With optPBE-vdW, we obtain for Pt₄Ni₅ (I4/mmm) a magnetic moment of 4.09 μB per formula unit. Calculations on NiRhBe2 (Fm-3m) with DFT-PBEsol yield a magnetic moment per formula unit of 0.00 μB. With optB86b-vdW, we obtain for SrMg₂Pd (Cmcm) a magnetic moment of 0.00 μB/formula unit. Calculations on Mn₅OsN₂ (Cmmm) with DFT-r2SCAN (remark: the magnetic order is undecided) yield a total magnetic moment of 3.71 μB/formula unit. Calculations on LiVO₃ (lithium metavanadate) (C2/c) with DFT-r2SCAN yield a total magnetic moment of 0.00 μB/formula unit. Calculations on Sr₃NbON₃ (R3m) with r2SCAN+rVV10 yield a total magnetic moment per formula unit of 0.00 μB. Calculations on CsCrTe₂ (R3̄m) with r2SCAN+rVV10 (remark: other calculations of this phase find no net moment) yield a total magnetic moment of 3.0 μB per formula unit. Calculations on LaRhSi (P4/nmm) with DFT-r2SCAN yield a net magnetic moment of 0.00 μB per formula unit. With DFT-r2SCAN, we obtain for KAg₂AsO₄ (I4̄2m) a magnetic moment of 0.00 μB per formula unit. With MS2, we obtain for MnAu₂Sn (Fm3̄m) a total magnetic moment of 4.31 μB/formula unit. Calculations on TlGaS (P31m) with r2SCAN+rVV10 yield a net magnetic moment of 0.00 μB/formula unit. With revTPSS, we obtain for 1T-Li₂MnO₂ (remark: other calculations of this phase find no net moment) a total magnetic moment of 5.0 μB/formula unit. Calculations on ErGa (Cmcm) with DFT-r2SCAN (remark: 4f moments left out) yield a magnetic moment of 0.2 μB/formula unit. Calculations on MgCoGa₂ (I4/mmm) with DFT-r2SCAN yield a magnetic moment of 0.00 μB per formula unit. Calculations on stannite copper manganese tin selenide (I4̄2m) with DFT-r2SCAN yield a total magnetic moment of 0.00 μB/formula unit. Calculations on CuNI (Pnnm) with DFT-r2SCAN yield a net magnetic moment of 0.00 μB per formula unit. With HSE12s, we obtain for SiMnSe₄ (C2/m) (remark: another spin order may be lower) a net moment per formula unit of 2.99 μB. Calculations on Nb₂MoTe₄ (I4/mmm) with r2SCAN+rVV10 yield a total magnetic moment of 0.00 μB per formula unit. Calculations on NpAu₂Si₂ (I4/mmm) with PBEsol+SOC (remark: other calculations of this phase find no net moment) yield a net moment per formula unit of 3.54 μB. Calculations on YSc₂Zr₂N₅ (C2/m) with DFT-r2SCAN yield a magnetic moment per formula unit of 0.00 μB. Calculations on SrRuTeO₆ (P312) with r2SCAN+SOC (remark: other calculations of this phase find no net moment) yield a magnetic moment of 1.99 μB/formula unit. With HSE06+D3, we obtain for AgRuO(PO4) (C2/c) a magnetic moment per formula unit of 0.00 μB. Calculations on CeGdO₂I₂ (P4mm) with r2SCAN+rVV10 yield a magnetic moment of 0.00 μB/formula unit. Calculations on TaTiCN (P6̄m2) with TPSS yield a total magnetization per formula unit of 0.23 Bohr magnetons. With DFT-HSE06, we obtain for MoO₃ (molybdenum trioxide) (I23) a total magnetic moment of 0.00 μB per formula unit. With r2SCAN+rVV10, we obtain for Ba₂Sr₄Pb₂NF (Cmmm) a total magnetization per formula unit of 0.00 Bohr magnetons. Calculations on C₁₂H₁₁Cl₃N₃Ru (P1̄) with r2SCAN+rVV10 yield a magnetic moment per formula unit of 1.00 μB. With DFT-r2SCAN, we obtain for SrCo4As12 (Im-3) a magnetic moment per formula unit of 2.00 μB. With DFT-r2SCAN, we obtain for V₆AlSn (Pm3̄) a M_tot of 0.00 μB per formula unit. Calculations on NiTiO3 (R3c) with DFT-HSE06 yield a total spin moment per formula unit of 0.00 μB. Calculations on MnMo₃Ga₄ (P4/mmm) with DFT-r2SCAN (remark: not the ground state) yield a magnetic moment per formula unit of 3.94 μB. Calculations on Sr₂ZnAsP (Cmc2₁) with r2SCAN+rVV10 yield a net moment of 0.00 μB/formula unit.